Simulation summary

r2SCAN meta-GGA run on bismuth oxide (space group P2₁/c) finished: number of electrons in occupied 6s states per Bi atom = 1.7, barycentre of the filled part of the Bi 6s band referenced to the valence band edge E_v = -8.41 eV, number of electrons in occupied 6p states per Bi atom = 1.4, barycentre of the filled part of the Bi 6p band referenced to the valence band edge E_v = -3.47 eV, number of electrons in occupied 2p states per O atom = 5.0, barycentre of the filled part of the O 2p band referenced to the valence band edge E_v = -2.51 eV
r2SCAN meta-GGA run on intermetallic Ba₃Ir₄Ga₄ (space group I4̄3m) finished: imaginary part of the interband dielectric function at 3 eV = 12, imaginary part of the interband dielectric function at 5 eV = 7.1